Calculated properties

formula & space group & system & functional & remark & result \\
\hline
La₆As₂SbBi₃ & C2/m, no. 12 & - & TM & - & density of electronic states g(E) within roughly 0.4 eV on either side of the Fermi level 0.215 states/eV per atom \\
Nb₁₄WFe & P4/mmm, no. 123 & neutral antisite Fe on the Nb sublattice (FeNb) (site 2 of 5), 32-atom host supercell & HSE06 hybrid DFT & - & density of electronic states g(E) within roughly 0.4 eV on either side of the Fermi level 0.819 states/eV per atom \\
ScPd₆Sn₂ & P6̄2m, no. 189 & neutral antisite Sc on the Pd sublattice (ScPd) (13-fold site), 27-atom host supercell & r2SCAN meta-GGA & - & density of electronic states g(E) within roughly 0.4 eV on either side of the Fermi level 0.309 states/eV per atom \\
ZrTiCu & P4/nmm, no. 129 & Ti-site Hf (HfTi), 1/8 substitution & r²SCAN+rVV10+SOC & - & density of electronic states g(E) within roughly 0.4 eV on either side of the Fermi level 0.712 states/eV per atom \\
Hf₄Mn₂Ir₄NiPtAl₄ & I4̄2m, no. 121 & - & HSE03 & - & density of electronic states g(E) within roughly 0.4 eV on either side of the Fermi level 0.245 states/eV per atom \\
Ba₄Mo₂SO₇ & C2/m, no. 12 & - & mBEEF & - & density of electronic states g(E) within roughly 0.4 eV on either side of the Fermi level 0.391 states/eV per atom \\
Ta₃WO₆ & R3, no. 146 & Ta-site Mo (MoTa) (site 3 of 3), 1/12 substitution & DFT-LDA & - & density of electronic states g(E) within roughly 0.4 eV on either side of the Fermi level 0.356 states/eV per atom \\
Au₅Ni₄ & C2/m, no. 12 & spin-restricted & BEEF-vdW & doubtful & density of electronic states g(E) within roughly 0.4 eV on either side of the Fermi level 1.570 states/eV per atom \\
Ba₃TiAl₂O₉ & P3̄m1, no. 164 & - & TPSS & - & density of electronic states g(E) within roughly 0.4 eV on either side of the Fermi level 0.707 states/eV per atom \\
La4Pt3Ni & Pmm2 & Pd substituting for Ni, 1 in 4 & HSE12s & - & density of electronic states g(E) within roughly 0.4 eV on either side of the Fermi level 0.650 states/eV per atom \\
CoPdGe₂Si₂ & R3m, no. 160 & - & SG4 & - & density of electronic states g(E) within roughly 0.4 eV on either side of the Fermi level 0.285 states/eV per atom \\
Nb6Mo5Ti & Immm & - & rMS-RPBEl & - & density of electronic states g(E) within roughly 0.4 eV on either side of the Fermi level 0.895 states/eV per atom \\
Ti₂In₃Al₃ & Pmmm, no. 47 & - & DFT (PBEsol) & - & density of electronic states g(E) within roughly 0.4 eV on either side of the Fermi level 0.660 states/eV per atom \\
A15 Mo₃Al & - & Al-site Nb (NbAl), 1/8 substitution & DFT (PBEsol) & - & density of electronic states g(E) within roughly 0.4 eV on either side of the Fermi level 0.491 states/eV per atom \\
Ba₂Ir₂S₃O & Pm, no. 6 & - & HSE06 hybrid DFT & - & density of electronic states g(E) within roughly 0.4 eV on either side of the Fermi level 0.318 states/eV per atom \\
MnAl (manganese aluminum) & Pm3̄m, no. 221 & Al-site Pd (PdAl), 1/16 substitution & HISS & - & density of electronic states g(E) within roughly 0.4 eV on either side of the Fermi level 0.274 states/eV per atom; electron spin polarization in an energy window around E_F -43.90 %; net spin magnetisation per cell 60.63 μB; largest local magnetic moment (spin contribution) 4.022 μB \\